{"compound": "NdScO3", "space_group": "Pnma", "system": "at 300 K", "method": "DFT-r2SCAN", "percentage ratio of third-order to harmonic forces under classical thermal sampling": 14, "four-phonon share of heat-carrying phonon scattering in per cent": 11, "100 × κC/(κP + κC)": 8}
{"compound": "2H-WS₂", "space_group": "P6₃/mmc, hexagonal", "system": "at T = 600 K", "method": "r²SCAN+rVV10", "percentage ratio of third-order to harmonic forces under classical thermal sampling": 16, "four-phonon share of heat-carrying phonon scattering in per cent": 10, "100 × κC/(κP + κC)": 0.00}
{"compound": "Rb₄La₃YS₈", "space_group": "R3̄m, rhombohedral", "system": "at T = 600 K", "method": "r²SCAN+rVV10", "percentage ratio of third-order to harmonic forces under classical thermal sampling": 27, "four-phonon share of heat-carrying phonon scattering in per cent": 13}
{"compound": "TlPt₂S₃", "space_group": "P3̄m1, trigonal", "system": "at T = 300 K", "method": "DFT-r2SCAN", "percentage ratio of third-order to harmonic forces under classical thermal sampling": 16, "four-phonon share of heat-carrying phonon scattering in per cent": 11, "100 × κC/(κP + κC)": 7}
{"compound": "Ba₈Zr₃Sb₄O₂₄", "space_group": "I4/mmm, tetragonal", "system": "at T = 300 K", "method": "DFT-r2SCAN", "percentage ratio of third-order to harmonic forces under classical thermal sampling": 15, "four-phonon share of heat-carrying phonon scattering in per cent": 6, "100 × κC/(κP + κC)": 15}
{"compound": "NiCrTiS4", "space_group": "Imma", "system": "at 600 K", "method": "DFT-r2SCAN", "percentage ratio of third-order to harmonic forces under classical thermal sampling": 27, "four-phonon share of heat-carrying phonon scattering in per cent": 15, "100 × κC/(κP + κC)": 11}
{"compound": "NiMn₄O₈", "space_group": "C2/m, monoclinic", "system": "at T = 300 K", "method": "r²SCAN+U", "percentage ratio of third-order to harmonic forces under classical thermal sampling": 14, "four-phonon share of heat-carrying phonon scattering in per cent": 6, "100 × κC/(κP + κC)": 3}
{"compound": "Ag₂AsPS₄", "space_group": "P1, triclinic", "system": "at T = 300 K", "method": "r²SCAN+rVV10", "percentage ratio of third-order to harmonic forces under classical thermal sampling": 19, "four-phonon share of heat-carrying phonon scattering in per cent": 17, "100 × κC/(κP + κC)": 11}
{"compound": "Hf₃Te₂", "space_group": "I4/mmm, tetragonal", "system": "at T = 600 K", "method": "r²SCAN+rVV10", "percentage ratio of third-order to harmonic forces under classical thermal sampling": 21, "four-phonon share of heat-carrying phonon scattering in per cent": 8, "100 × κC/(κP + κC)": 2}
{"compound": "TiSn₃O₈", "space_group": "Immm, orthorhombic", "system": "at T = 600 K", "method": "DFT-r2SCAN", "percentage ratio of third-order to harmonic forces under classical thermal sampling": 20, "four-phonon share of heat-carrying phonon scattering in per cent": 8, "100 × κC/(κP + κC)": 7}
{"compound": "CrTiWO₆", "space_group": "P4₂nm, tetragonal", "system": "at T = 300 K", "method": "r²SCAN+U", "percentage ratio of third-order to harmonic forces under classical thermal sampling": 14, "four-phonon share of heat-carrying phonon scattering in per cent": 8, "100 × κC/(κP + κC)": 6}
{"compound": "CuHgInTe3", "space_group": "Cm", "system": "at 300 K", "method": "r²SCAN+rVV10", "percentage ratio of third-order to harmonic forces under classical thermal sampling": 24, "four-phonon share of heat-carrying phonon scattering in per cent": 29, "100 × κC/(κP + κC)": 4}
{"compound": "antifluorite Li₂O", "system": "at T = 300 K", "method": "DFT-r2SCAN", "percentage ratio of third-order to harmonic forces under classical thermal sampling": 16, "four-phonon share of heat-carrying phonon scattering in per cent": 11, "100 × κC/(κP + κC)": 3}
{"compound": "Ni₂Sc₂O₇", "space_group": "Fd3̄m, cubic", "system": "at T = 300 K", "method": "r²SCAN+U", "percentage ratio of third-order to harmonic forces under classical thermal sampling": 12, "four-phonon share of heat-carrying phonon scattering in per cent": 7, "100 × κC/(κP + κC)": 7}
{"compound": "Nb₂FePtSn₂", "space_group": "I4̄2d, tetragonal", "system": "at T = 600 K", "method": "DFT-r2SCAN", "percentage ratio of third-order to harmonic forces under classical thermal sampling": 17, "four-phonon share of heat-carrying phonon scattering in per cent": 5, "100 × κC/(κP + κC)": 6}
{"compound": "MoAl₄", "space_group": "Cm, monoclinic", "system": "at T = 600 K", "method": "DFT-r2SCAN", "percentage ratio of third-order to harmonic forces under classical thermal sampling": 20, "four-phonon share of heat-carrying phonon scattering in per cent": 9, "100 × κC/(κP + κC)": 23}
{"compound": "Sr₂Sn₃O₈", "space_group": "C2/m, monoclinic", "system": "at T = 300 K", "method": "DFT-r2SCAN", "percentage ratio of third-order to harmonic forces under classical thermal sampling": 15, "four-phonon share of heat-carrying phonon scattering in per cent": 3, "100 × κC/(κP + κC)": 3}
{"compound": "KNaGdNbO₅", "space_group": "P4/nmm, tetragonal", "system": "at T = 300 K", "method": "DFT-r2SCAN", "percentage ratio of third-order to harmonic forces under classical thermal sampling": 16, "four-phonon share of heat-carrying phonon scattering in per cent": 14, "100 × κC/(κP + κC)": 17}
{"compound": "Y5AgSe8", "space_group": "F-43m", "system": "at 600 K", "method": "r²SCAN+rVV10", "percentage ratio of third-order to harmonic forces under classical thermal sampling": 30, "four-phonon share of heat-carrying phonon scattering in per cent": 23, "100 × κC/(κP + κC)": 26}
{"compound": "Ag₃NbTe₂Se₂", "space_group": "Cmm2, orthorhombic", "system": "at T = 300 K", "method": "r²SCAN+rVV10", "percentage ratio of third-order to harmonic forces under classical thermal sampling": 21, "four-phonon share of heat-carrying phonon scattering in per cent": 30, "100 × κC/(κP + κC)": 2}
{"compound": "Ni₂NbBO₆", "space_group": "Pnma, orthorhombic", "system": "at T = 600 K", "method": "r²SCAN+U", "percentage ratio of third-order to harmonic forces under classical thermal sampling": 19, "four-phonon share of heat-carrying phonon scattering in per cent": 7, "100 × κC/(κP + κC)": 15}
{"compound": "Sr₃Si₂B₆O₁₆", "space_group": "P1̄, triclinic", "system": "at T = 600 K", "method": "DFT-r2SCAN", "percentage ratio of third-order to harmonic forces under classical thermal sampling": 17, "four-phonon share of heat-carrying phonon scattering in per cent": 12, "100 × κC/(κP + κC)": 25}
{"compound": "Mg₃WN₄", "space_group": "Pmn2₁, orthorhombic", "system": "at T = 600 K", "method": "DFT-r2SCAN", "percentage ratio of third-order to harmonic forces under classical thermal sampling": 21, "four-phonon share of heat-carrying phonon scattering in per cent": 5, "100 × κC/(κP + κC)": 3}
{"compound": "SrY₂Si₃O₁₀", "space_group": "P1̄, triclinic", "system": "at T = 300 K", "method": "DFT-r2SCAN", "percentage ratio of third-order to harmonic forces under classical thermal sampling": 13, "four-phonon share of heat-carrying phonon scattering in per cent": 9, "100 × κC/(κP + κC)": 14}
{"compound": "Ca₂RhHfO₆", "space_group": "P2₁/c, monoclinic", "system": "at T = 300 K", "method": "DFT-r2SCAN", "percentage ratio of third-order to harmonic forces under classical thermal sampling": 16, "four-phonon share of heat-carrying phonon scattering in per cent": 6, "100 × κC/(κP + κC)": 7}
{"compound": "Y₂Pd₂O₇", "space_group": "Fd3̄m, cubic", "system": "at T = 600 K", "method": "DFT-r2SCAN", "percentage ratio of third-order to harmonic forces under classical thermal sampling": 18, "four-phonon share of heat-carrying phonon scattering in per cent": 8, "100 × κC/(κP + κC)": 9}
{"compound": "Sr₃Mn₂O₆", "space_group": "I4/mmm, tetragonal", "system": "at T = 600 K", "method": "r²SCAN+U", "percentage ratio of third-order to harmonic forces under classical thermal sampling": 21, "four-phonon share of heat-carrying phonon scattering in per cent": 13, "100 × κC/(κP + κC)": 17}
{"compound": "AgZn₂GaS₄", "space_group": "I4̄2m, tetragonal", "system": "at T = 300 K", "method": "DFT-r2SCAN", "percentage ratio of third-order to harmonic forces under classical thermal sampling": 21, "four-phonon share of heat-carrying phonon scattering in per cent": 24, "100 × κC/(κP + κC)": 3}
{"compound": "Ga₂TeS₄", "space_group": "I4/m, tetragonal", "system": "at T = 300 K", "method": "r²SCAN+rVV10", "percentage ratio of third-order to harmonic forces under classical thermal sampling": 16, "four-phonon share of heat-carrying phonon scattering in per cent": 6, "100 × κC/(κP + κC)": 2}
{"compound": "Ba2Zn2Ga2Cr7Sn2O22", "space_group": "P-3m1", "system": "at 600 K", "method": "r²SCAN+U", "percentage ratio of third-order to harmonic forces under classical thermal sampling": 22, "four-phonon share of heat-carrying phonon scattering in per cent": 11, "100 × κC/(κP + κC)": 19}
{"compound": "double perovskite La₂MgSnO₆", "system": "at T = 300 K", "method": "DFT-r2SCAN", "percentage ratio of third-order to harmonic forces under classical thermal sampling": 15, "four-phonon share of heat-carrying phonon scattering in per cent": 5, "100 × κC/(κP + κC)": 8}
{"compound": "NiU₃O₁₀", "space_group": "P1̄, triclinic", "system": "at T = 600 K", "method": "r²SCAN+U", "percentage ratio of third-order to harmonic forces under classical thermal sampling": 21, "four-phonon share of heat-carrying phonon scattering in per cent": 13, "100 × κC/(κP + κC)": 20}